Simulation summary

Q: What does optB88-vdW give for a 2D sheet of Sr2TeBr2 (R-3m) (number of layers: 2)?
A: The surface ionization energy is 6.0 eV.

Q: What does DFT-PBEsol give for the (100) surface of PdTl2Br2Cl4 (I4/mmm) (13.9 Å film)?
A: The surface ionization energy is 6.8 eV.

Q: What does DFT (LDA) give for a slab cut parallel to the (001) plane of yttrium silver sulfide YAgS2 (about 12 Å thick, orientation given in the ordered crystal's axes, with tellurium in place of the outermost sulfur)?
A: The ionization energy is 5.7 eV.

Q: What does DFT-r2SCAN give for the (01-12) facet of zirconium ruthenium antimonide Zr2Ru3Sb2 (R3m) (outermost layer a half layer of Ru, subsurface 2 Zr, from the bulk band edges)?
A: The surface ionization energy is 3.4 eV.

Task: estimate the DFT-HSE06 result for the (001) Sb3AsTe6 surface (P21/m) (outermost layer Te, subsurface Sb, Te and Te, from the bulk band edges).
Answer: surface ionization energy 4.6 eV

Q: What does r²SCAN+U give for the (001) facet of calcium ferrite (CaFe2O4) (outermost layer O, subsurface O and Ca, from the bulk band edges)?
A: The surface ionization energy is 5.8 eV.

Q: What does DFT-HSE06 give for the (100) facet of magnesium cadmium telluride MgCd3Te4 (P-43m) (outermost layer a half layer of Cd, subsurface 2 Te, from the bulk band edges)?
A: The surface ionization energy is 5.8 eV.

Q: What does r²SCAN+rVV10 give for the (001) surface of C10H8N6Se2Zn (Cmce) (ending in Se over C, N (out of C2N3) and Zn, from the bulk band edges)?
A: The surface ionization energy is 7.4 eV.

Q: What does r²SCAN+rVV10 give for the (11-20) ScAl2AsTe3 surface (P3m1)?
A: The surface ionization energy is 5.1 eV.

Q: What does r²SCAN+rVV10 give for the (011) surface of C14H12CdN8S2 (P-1) (ending in S (out of CS) over C (out of CH), N (out of HN), Cd, HN, CH, H, CS and H, from the bulk band edges)?
A: The surface ionization energy is 6.6 eV.

Task: estimate the r²SCAN+rVV10 result for the (112) facet of radium mercury telluride RaHgTe2 (I4/mcm).
Answer: surface ionization energy 5.0 eV

Task: estimate the r²SCAN+D3(BJ)-ATM result for the (100) facet of potassium cadmium fluoride KCd2F5 (Immm) (t_film = 3.5 Å).
Answer: surface ionization energy 7.2 eV

Q: What does DFT-r2SCAN give for the (101) surface of BaSrSi (Pnma) (ending in Ba over Si, from the bulk band edges)?
A: The surface ionization energy is 2.2 eV.

Task: estimate the r²SCAN+rVV10 result for the (110) surface of δ-GeS2 (I41/acd) (ending in half a plane of S over GeS, from the bulk band edges).
Answer: surface ionization energy 6.7 eV

Task: estimate the DFT-HSE06 result for the (11-20) Sc2SiS surface (R-3m) (t_film = 3.7 Å) (remark: doubtful: this k-mesh is coarse for a metal).
Answer: surface ionization energy 4.6 eV

Task: estimate the DFT-PBEsol result for the (001) Mg2GeO4 surface (Fddd) (t_film = 5.4 Å).
Answer: surface ionization energy 6.6 eV

Q: What does r²SCAN+rVV10 give for the (010) facet of cadmium antimonide CdSb2 (Pna21) (outermost layer Cd, subsurface Sb and Sb, from the bulk band edges)?
A: The surface ionization energy is 4.4 eV.

Q: What does r²SCAN+rVV10 give for the (100) facet of zinc tin selenide Zn2SnSe4 (I-42m) (outermost layer 2 Se, subsurface Zn2Sn, from the bulk band edges)?
A: The surface ionization energy is 6.3 eV.

Q: What does DFT-HSE06 give for the (101) Cu3Mn2F12·12H2O surface (P-1) (outermost layer 4 H, subsurface 2 F, from the bulk band edges)?
A: The surface ionization energy is 7.3 eV.

Q: What does DFT-r2SCAN give for the (010) Tl2Cu(SeO4)2·6H2O Tutton's salt surface (outermost layer O, subsurface H, from the bulk band edges)?
A: The surface ionization energy is 6.1 eV.

Q: What does DFT-HSE06 give for the (100) facet of mercury zinc sulfide Hg2ZnS3 (Cmc21) (t_film = 12.1 Å)?
A: The surface ionization energy is 6.3 eV.

Task: estimate the r²SCAN+D4 result for the (11-20) facet of calcium copper sulfide CaCu2S2 (P-3m1) (t_film = 3.8 Å).
Answer: surface ionization energy 4.1 eV

Task: estimate the DFT-HSE06 result for I-site Br (site 2 of 2) in a sheet of Bi2STeI2 (1 out of 12) (remark: doubtful).
Answer: ionization energy 6.7 eV

Q: What does DFT-r2SCAN give for the (100) surface of NiCoCr4S8 (F-43m) (ending in Ni over Cr2S4, from the bulk band edges)?
A: The surface ionization energy is 5.5 eV.